DFT results

Formula  Space group  Functional  Result
tetragonal Hf<sub>3</sub>Pt<sub>4</sub>Sb<sub>4</sub>  I-42m  r²SCAN  unit-cell volume 504.5 Å³; number of formula units Z 2
monoclinic ordered Sn<sub>0.5</sub>Ge<sub>0.5</sub>S<sub>2</sub>  P2/m  PBE+D3(BJ)  volume of the unit cell 125.7 Å³; number of atoms in the cell 6; volume per atom 20.95 Å³
monoclinic ScIn<sub>3</sub>Al<sub>3</sub>N<sub>7</sub>  Cm  GGA-PBEsol  cell volume (28 atoms) 361.2 Å³; volume per atom 12.90 Å³
tetragonal zinc aluminum selenide  I-42m  PET-MAD-S 1.6+D3(BJ) (machine-learned potential)  unit-cell volume (Z = 2) 329.1 Å³
tetragonal B<sub>2</sub>AsSb  P-4m2  MACE-MPA-0 (machine-learned potential)  cell volume 64.04 Å³; number of atoms in the cell 4; volume per atom 16.01 Å³
trigonal Al<sub>2</sub>Ga<sub>2</sub>Sb<sub>3</sub>As  P3m1  DFT-LDA  unit cell volume 213.3 Å³; number of atoms in the cell 8; volume per atom 26.66 Å³
monoclinic ordered CGe<sub>2.5</sub>Si<sub>2.5</sub>  Pm  GGA-PBEsol  conventional cell volume 210.5 Å³; number of atoms in the cell 12
orthorhombic Pb<sub>2</sub>CdTe<sub>3</sub>  Immm  r2SCAN+rVV10  unit cell volume (12 atoms) 383.3 Å³
tetragonal Pb<sub>2</sub>TiZrO<sub>6</sub>  P4/mmm  SevenNet-l3i5 (machine-learned potential)  volume of the conventional unit cell (10 atoms) 137.0 Å³
Ni3SiO5  P21/m  r2SCAN+U  conventional cell volume 699.1 Å³; number of atoms in the cell 72; volume per atom 9.710 Å³
cubic NaAg<sub>3</sub>SiSe<sub>4</sub>  P-43m  r²SCAN  unit cell volume 270.1 Å³; number of formula units Z 1
trigonal tantalum dioxide  P-3m1  r2SCAN+rVV10  unit cell volume 36.97 Å³; number of atoms in the cell 3
tetragonal Cu<sub>4</sub>PtAl<sub>5</sub>  P4/mmm  MACE-MPA-0 (machine-learned potential)  unit-cell volume (Z = 1) 135.6 Å³; volume per atom 13.56 Å³
tetragonal Ba<sub>2</sub>RuNbO<sub>6</sub>  P4/mmm  GGA-PBE  unit-cell volume (Z = 1) 136.3 Å³
orthorhombic SrNi<sub>5</sub>SnP<sub>2</sub>  Cmcm  r²SCAN  volume of the unit cell (36 atoms) 536.0 Å³
In4TeSeS2  R3m  SevenNet-0+D3(BJ) (machine-learned potential)  unit cell volume (hexagonal axes) 685.9 Å³; number of formula units Z 3
monoclinic Ge<sub>2</sub>H<sub>2</sub>Cl<sub>4</sub>  P2<sub>1</sub>/c  rVV10  cell volume V 363.9 Å³; number of formula units Z 2
K2(ClF4)(HF2)  P4/mbm  HSE  cell volume V (20 atoms) 316.2 Å³
tetragonal PtNiCuAl<sub>3</sub>  P4mm  HSEsol  cell volume V 77.20 Å³; number of atoms in the cell 6
monoclinic scandium(III) telluride  C2/c  PET-OMAD-S (machine-learned potential)  volume of the conventional unit cell 571.6 Å³; number of atoms in the cell 20
HfTiSe4  P2/m  r2SCAN+rVV10  unit cell volume (6 atoms) 142.2 Å³; volume per atom 23.70 Å³
4H-barium ruthenate  P6<sub>3</sub>/mmc  GGA-PBEsol  cell volume (Z = 4) 266.3 Å³; volume per atom 13.32 Å³
monoclinic GaSb<sub>4</sub>As<sub>5</sub>  Cm  HISS  cell volume (Z = 2) 696.3 Å³
trigonal NaCaLaF<sub>6</sub>  P3  vdW-DF  volume of the unit cell (Z = 1) 126.7 Å³
trigonal Ga<sub>2</sub>AlAs<sub>3</sub>  P3m1  DFT-LDA  cell volume V 133.5 Å³; number of formula units Z 1
trigonal YHfNbO<sub>6</sub>  P312  GGA-PBE  cell volume 120.7 Å³; number of formula units Z 1
BaVAsO6  P312  PET-OMAD-S (machine-learned potential)  cell volume V (9 atoms) 124.1 Å³
rhombohedral NaSn<sub>2</sub>P<sub>2</sub>  R-3m  rev-vdW-DF2  unit cell volume (hexagonal axes) 362.2 Å³; number of formula units Z 3
hexagonal SrIn<sub>5</sub>  P6/mmm  OFR2  volume of the conventional unit cell 161.2 Å³; number of atoms in the cell 6
orthorhombic NiZrSnO<sub>6</sub>  Pna2<sub>1</sub>  r2SCAN+U+rVV10  conventional cell volume 380.9 Å³; number of formula units Z 4
Li3Nb3TeO12  P1  r²SCAN  cell volume 208.2 Å³; number of formula units Z 1
monoclinic Ag<sub>2</sub>Al<sub>2</sub>SeS<sub>3</sub>  C2  r²SCAN  unit-cell volume 352.2 Å³; number of atoms in the cell 16; volume per atom 22.01 Å³